## orthorhombic ZnBe<sub>2</sub>S<sub>3</sub> [Fdd2], sulfur-site vacancy (V<sub>S</sub>), site 16b at 0.02 0.42 0.62
r²SCAN with HSE06 band edges results
E(2+/0) - E<sub>VBM</sub>: 1.59 eV
E<sub>CBM</sub> - E(2+/0): 2.51 eV
E(0/-) - E<sub>VBM</sub>: 3.81 eV
E<sub>CBM</sub> - E(0/-): 0.29 eV
E(-/2-) - E<sub>VBM</sub>: 3.95 eV
E<sub>CBM</sub> - E(-/2-): 0.15 eV

## GaAl2Sb3 [Cc], Sb on Al's site, site 4a at 0.0 0.42 1.0
r²SCAN+rVV10 with HSE06 band edges results
E(2+/+) - E<sub>VBM</sub>: 0.47 eV
E<sub>CBM</sub> - E(2+/+): 1.11 eV
E(+/0) - E<sub>VBM</sub>: 0.83 eV
E<sub>CBM</sub> - E(+/0): 0.75 eV
E(0/-) - E<sub>VBM</sub>: 1.43 eV
E<sub>CBM</sub> - E(0/-): 0.16 eV

## triclinic RuMo<sub>2</sub>Se<sub>4</sub> [P-1], iodine dopant on a selenium site (I<sub>Se</sub>), site 2i at 0.28 0.79 0.78
DD-RSH-CAM results
E(+/0) - E<sub>VBM</sub>: 0.87 eV
E<sub>CBM</sub> - E(+/0): 0.03 eV

## B-Ta<sub>2</sub>O<sub>5</sub> [C2/c], gadolinium dopant on a tantalum site (Gd<sub>Ta</sub>)
DD-RSH-CAM results
remark: further charges may be stable; 4f levels left out
E(0/-) - E<sub>VBM</sub>: 1.61 eV
E<sub>CBM</sub> - E(0/-): 4.10 eV
E(-/2-) - E<sub>VBM</sub>: 2.14 eV
E<sub>CBM</sub> - E(-/2-): 3.57 eV

## Ba5Pt2O9 [P321], Cl on O's site, site 6g at 0.18 0.49 0.03
HSE06 results
E(+/0) - E<sub>VBM</sub>: 1.56 eV
E<sub>CBM</sub> - E(+/0): 2.11 eV
E(0/-) - E<sub>VBM</sub>: 1.80 eV
E<sub>CBM</sub> - E(0/-): 1.88 eV

## cubic BaSnO<sub>3</sub>, tin self-interstitial (Sn<sub>i</sub>)
r²SCAN with HSE06 band edges results
remark: further charges may be stable
E(4+/3+) - E<sub>VBM</sub>: 1.54 eV
E(3+/2+) - E<sub>VBM</sub>: 2.00 eV
E<sub>CBM</sub> - E(3+/2+): 0.51 eV
E<sub>CBM</sub> - E(2+/+): 0.03 eV
E(+/0) - E<sub>VBM</sub>: 2.50 eV

## Y2(CN2)3 [R-3c], N vacancy
DD-RSH-CAM results
E(+/0) - E<sub>VBM</sub>: 5.00 eV
E<sub>CBM</sub> - E(+/0): 1.74 eV
E(0/-) - E<sub>VBM</sub>: 5.56 eV
E<sub>CBM</sub> - E(0/-): 1.18 eV
E(-/2-) - E<sub>VBM</sub>: 6.14 eV
E<sub>CBM</sub> - E(-/2-): 0.61 eV

## PtTeSe4 [C2/m], Pm on Pt's site
r²SCAN+rVV10 with HSE06 band edges results
remark: 4f levels left out
E(0/-) - E<sub>VBM</sub>: 0.01 eV
E<sub>CBM</sub> - E(0/-): 0.42 eV

## monoclinic LiAlSi<sub>2</sub>O<sub>6</sub> [C2/c], aluminum-site vacancy (V<sub>Al</sub>)
r²SCAN with HSE06 band edges results
E(2-/3-) - E<sub>VBM</sub>: 3.62 eV
E<sub>CBM</sub> - E(2-/3-): 3.93 eV

## orthorhombic Bi<sub>3</sub>B<sub>5</sub>O<sub>12</sub> [Pnma], lead dopant on a bismuth site (Pb<sub>Bi</sub>), site 4c at 0.04 0.25 0.19
r²SCAN+rVV10 with HSE06 band edges results
remark: further charges may be stable
E(0/-) - E<sub>VBM</sub>: 0.90 eV
E<sub>CBM</sub> - E(0/-): 3.80 eV

## Na3Tm2InSe6 [C2/m], Mg on In's site
HSE06 results
remark: further charges may be stable; 4f levels left out
E(+/-) - E<sub>VBM</sub>: 0.22 eV
E<sub>CBM</sub> - E(+/-): 1.99 eV

## tetragonal Ca<sub>4</sub>AsPO [I4mm], oxygen-site vacancy (V<sub>O</sub>)
DD-RSH-CAM results
remark: further charges may be stable
E(2+/+) - E<sub>VBM</sub>: 0.28 eV
E<sub>CBM</sub> - E(2+/+): 2.06 eV
E(+/0) - E<sub>VBM</sub>: 1.52 eV
E<sub>CBM</sub> - E(+/0): 0.82 eV